Computed values

When SnPdFe2 (space group P3m1) is calculated with r²SCAN, the ΔE_f is -0.22 eV/atom.
We ran r2SCAN+rVV10 on SrNiC (space group P4/nmm) and found that its ΔE_f is 0.09 eV/atom.
When trititanium pentoxide (space group Cmc2_1) is calculated with r2SCAN+U, the ΔE_f is -3.22 eV/atom. As measured, Ti3O5 (monoclinic, C2/m) has a formation enthalpy of -2458 kJ/mol.
We ran r²SCAN on Ga3Cu2Ca (space group P6/mmm) and found that its ΔE_f is -0.34 eV/atom.
We ran r²SCAN on Yb2BaLi4As4 (space group Immm) and found that its ΔE_f is -1.11 eV/atom.
We ran r2SCAN+U on V2Ca4O9 (space group P-1) and found that its ΔE_f is -3.02 eV/atom.
We ran r²SCAN on lithium disilicate (space group Pbcn) and found that its ΔE_f is -2.83 eV/atom. As measured, Li2Si2O5 (phase not stated) has a formation enthalpy of -586.8 kcal/mol (single crystal, 298 K).
We ran r²SCAN on Ti7WN8 (space group Fm-3m) and found that its ΔE_f is -1.71 eV/atom.
We ran PBEsol on Ag3Sr (space group R-3m) and found that its ΔE_f is -0.16 eV/atom.
We ran r²SCAN on crawfordite (Na3SrCO7P) and found that its ΔE_f is -2.40 eV/atom.
When CdCoRhTi (space group F-43m) is calculated with SevenNet-0 (machine-learned potential), the ΔE_f is -0.31 eV/atom.
When Cr2AgPmO8 (space group I-4m2) is calculated with r²SCAN, the ΔE_f is -2.10 eV/atom.
When Bi7CoSc (space group P3) is calculated with r2SCAN+rVV10, the ΔE_f is -0.11 eV/atom.
We ran LDA on SiSn (space group P3m1) and found that its ΔE_f is 0.15 eV/atom.
When InRb2AsBr6 (space group R-3) is calculated with SCAN, the ΔE_f is -1.28 eV/atom.
We ran r2SCAN+U on cupric phosphate (space group P2_1/c) and found that its ΔE_f is -1.77 eV/atom. As measured, Cu3(PO4)2 (P-1) has a formation enthalpy of -2231.4 kJ/mol (298 K).
When PuS2I2 (space group C2/m) is calculated with r2SCAN+rVV10, the ΔE_f is -1.13 eV/atom.
We ran r2SCAN+rVV10 on Ni6SiTe2 (space group I4mm) and found that its ΔE_f is -0.26 eV/atom.
We ran r2SCAN+U on NiNa4O4 (space group P-1) and found that its ΔE_f is -1.32 eV/atom.
We ran r²SCAN on LaBiV2O8 (space group I-4) and found that its ΔE_f is -2.69 eV/atom.
We ran r2SCAN+rVV10 on NiCuLaGe2 (space group I-4m2) and found that its ΔE_f is -0.66 eV/atom.
When MnP4 (space group Cc) is calculated with r²SCAN, the ΔE_f is -0.35 eV/atom.
When Hg2NaCsBr6 (space group R-3) is calculated with r2SCAN+rVV10, the ΔE_f is -1.07 eV/atom.
We ran MACE-MPA-0+D3(BJ) (machine-learned potential) on AlLuIn2Se4S2 (space group P1) and found that its ΔE_f is -0.97 eV/atom.